Computed values

We ran r²SCAN+U on a neutral O vacancy in Mg3NiO4 (space group Pm-3m) (site 3d at 0.5 0 0, O-rich) and found that its Δμ$_{tot}$ is 0.0 μB.
When the neutral point defect Vac$_{O}$ in MoO$_8$V$_2$ (space group Cmm2, no. 35) (4e site (0, 0.19, 0.61), under O-rich conditions) is calculated with r²SCAN+rVV10 (remark: Another defect let the crystal relax to a form that is 2 meV per atom lower, so the crystal is unstable at 0 K, and these numbers are for the undistorted form), the Δμ$_{tot}$ is 0.0 μB.